Computed values

We ran HSE06 hybrid DFT on N_{C} in Ge2Si5C in Amm2 (1 out of 4) and found that its density of states within about 0.4 eV of the Fermi level is 0.102 states/eV per atom. When Sn_{i} in antifluorite Mg2Sn is calculated with DD-RSH-CAM (remark: further charges may be stable), the transition level above valence band (+2/+1) is 0.06 eV, the transition level below conduction band (+2/+1) is 0.03 eV, the transition level above valence band (+1/0) is 0.09 eV and the transition level below conduction band (+1/0) is 0.00 eV. We ran r2SCAN meta-GGA on MgCu2Ge in Cmcm and found that its interband ε2 (0.5 eV) is 63, its interband ε2 (0.75 eV) is 32, its interband ε2 (1 eV) is 27, its interband ε2 (1.25 eV) is 25, its interband ε2 (1.5 eV) is 23 and its interband ε2 (2 eV) is 21. When Mg6Ga3Si2Ge in C2 (-0.8% isotropic strain within the (001) plane) is calculated with BEEF-vdW, the density of states within about 0.4 eV of the Fermi level is 0.221 states/eV per atom, the energy relative to the unstrained cell is 1.009 meV/atom and the mean in-plane stress, positive in tension is -1.054 GPa. We ran r2SCAN meta-GGA on Nb3Au/AlN(0001) and found that its interface energy is 2.12 J/m². When Ba5InSe6 in C2/m is calculated with r²SCAN+rVV10 shifted to the HSE06 gap, the theoretical onset above band gap is 0.06 eV, the onset of direct absorption at 10 per μm is 0.65 eV, the direct absorption at 589 nm is 9.8 per μm and the efficiency of an ideal solar cell 0.5 μm thick by direct absorption is 7.8 %. When ZrRuAl2 in Cmcm is calculated with HSE06 hybrid DFT, the theoretical band gap is 0.00 eV. We ran r2SCAN meta-GGA on Y3Pd20P6 in Fm-3m and found that its electrons per atom (filled shells, Y 4d) is 1.8, its band centre from the Fermi level (filled shells, Y 4d) is -3.21 eV, its electrons per atom (filled shells, Pd 4d) is 9.2, its band centre from the Fermi level (filled shells, Pd 4d) is -3.50 eV, its electrons per atom (filled shells, P 3p) is 3.5 and its band centre from the Fermi level (filled shells, P 3p) is -5.55 eV. When RbNaPb2Bi2 in P3m1 is calculated with DFT (PBEsol), the volume is 37.2 Å³ per atom. When In4GaAs4Sb in I-4m2 is calculated with DFT (PBEsol), the lowest optical phonon at the zone centre (negative if imaginary) is 33.57 cm⁻¹. When a BiCuTe2(11-20) slab in P3m1 is calculated with r2SCAN meta-GGA, the surface energy is 0.29 J/m². When Rb3Ca2H7 in I4/mmm is calculated with r²SCAN with spin–orbit coupling, the valence spin splitting is 0.00 meV, the valence spin splitting coefficient α is 0.00 eV Å, the conduction spin splitting is 0.00 meV and the conduction spin splitting coefficient α is 0.00 eV Å. When Na2HfSi2O7 in P-1 is calculated with r2SCAN meta-GGA, the mean Bader charge (Na) is 0.89 e, the mean Bader charge (Hf) is 2.81 e, the mean Bader charge (Si) is 3.32 e and the mean Bader charge (O) is -1.60 e. When double perovskite Ba2ScTaO6 in Fm-3m is calculated with r2SCAN meta-GGA, the electron effective mass is 0.66 electron masses. When mobile holes (h⁺) in Cs2Hg3S4 in Ibam is calculated with HSE06 with spin–orbit coupling (remark: The holes are so heavy that they may hop rather than move in bands, which the calculation assumes), the highest power factor over relaxation time (600 K) is 16 ×10¹⁰ W/(m K² s) and the highest power factor over relaxation time (900 K) is 20 ×10¹⁰ W/(m K² s). We ran r²SCAN+rVV10 with HSE06 band edges on a film of YSe(100) (Fm-3m) on Sr3V2O8(0001) (R-3m) (remark: this method failed a lab check: a barrier's change between two metals on one substrate) and found that its electron barrier is 0.47 eV and its hole barrier is 4.76 eV.